Calculated properties

r²SCAN+rVV10 predicts that NpPo in R-3m has a free-carrier plasma frequency of 2.48 eV, a root-mean-square Fermi velocity of 2.97 ×10⁵ m/s, a product of resistivity and mean free path of 25.4 ×10⁻¹⁶ Ω m², a ħω_p,min of 2.29 eV, a maximum Drude plasma frequency of 2.57 eV and a best-axis ρλ of 24.5 ×10⁻¹⁶ Ω m².
r²SCAN+U predicts that SrIn2UBr8 in P-1, no. 2 has a saturation magnetization of 0.050 T.
r²SCAN+rVV10 predicts that amorphous CH (atomic ratio C:H = 50:50, density 1.605 g/cm³) (remark: a learned potential made the glass; this method failed its lab check; its conductivities tend to be low) has a kAF (T = 100 K) of 0.340 W/m-K, a kAF (T = 150 K) of 0.491 W/m-K, a kAF (T = 200 K) of 0.608 W/m-K, a kAF (T = 250 K) of 0.702 W/m-K, a kAF (T = 400 K) of 0.894 W/m-K and a kAF (T = 500 K) of 0.975 W/m-K.
r²SCAN predicts that Ni_Pt (next to 2 Ga and 10 Pt) in Pt8Ga in I4/mmm, no. 139 (1 out of 24) (remark: doubtful) has a M_tot per cell of 2.854 μB.
r²SCAN predicts that V6GaAs in Pm-3, no. 200 has a density of states at the Fermi energy of 1.28 per eV per atom.
r²SCAN with HSE06 band edges predicts that Al on Zn's site in K3Zn2F7 in I4/mmm (in the growth that favours it most) (remark: further charges may be stable) has a defect formation energy at the valence band maximum (q = +1) of -3.87 eV.
GGA-PBEsol predicts that MnFeInGa in Pmmm, no. 47 has a volume per atom of 14.3 Å³/atom.
r²SCAN+U+rVV10 gives KAgMn2Br6 in C2/c a calculated bandgap energy of 3.18 eV.
r²SCAN gives Lu5Sn3O in I4/mcm, no. 140 a saturation magnetization of 0.059 T and a Fermi-level spin polarization of 69 %.
r²SCAN gives SrCa2Ge in Cmcm, no. 63 a ⟨V_Bader⟩(Sr) of 27.9 Å³, a ⟨V_Bader⟩(Ca) of 21.7 Å³ and a ⟨V_Bader⟩(Ge) of 54.9 Å³.
r²SCAN with spin–orbit coupling gives TlTbTe2 in R-3m, no. 166 (remark: The undoped crystal's own electrons and holes change the coefficient by 10 μV/K or more up to 10¹⁸ per cm³ at 900 K, and the second set's often at heavier doping and lower temperature too. Those values hang on the gap, and on giving electrons and holes the same relaxation time. r2SCAN usually makes a gap too narrow. In the DFT code and without spin-orbit coupling, HSE06 gives these bands a gap of 0.94 eV) an intrinsic electrical conductivity in the a direction divided by the relaxation time at 600 K of 0.016 ×10¹⁸ per Ω m s, an intrinsic electrical conductivity in the a direction divided by the relaxation time at 900 K of 0.22 ×10¹⁸ per Ω m s, an intrinsic c-axis conductivity normalised by the relaxation time τ at 600 K of 0.014 ×10¹⁸ per Ω m s and an intrinsic c-axis conductivity normalised by the relaxation time τ at 900 K of 0.19 ×10¹⁸ per Ω m s.
GGA-PBEsol gives SiO2 in I-4, no. 82 a static εr of 3.7. As measured, SiO2 (amorphous) has a static permittivity of 3.9 (298 K).